First-principles data

We ran r2SCAN on NiPd6Sb [C2/m] and found that its mean Bader basin volume (Ni) is 11.5 Å³, its mean Bader basin volume (Pd) is 15.5 Å³ and its mean Bader basin volume (Sb) is 16.7 Å³.